Simulation summary

With PBEsol, we obtain for ordered Cd$_{0.75}$Zn$_{0.25}$Se in P$\bar{4}$3m (remark: doubtful) a static permittivity of 12.0.

With r²SCAN, we obtain for Ba2LaZn2TaO8 in P4/mmm a static permittivity of 97.3.

Calculations on BaCuPd$_{2}$F$_{8}$ in P$\bar{1}$ with r2SCAN and HSE06 yield a static permittivity of 6.4.

With r2SCAN+rVV10, we obtain for Pb$_{2}$Ti$_{3}$O$_{8}$ in C2/m a static permittivity of 52.4.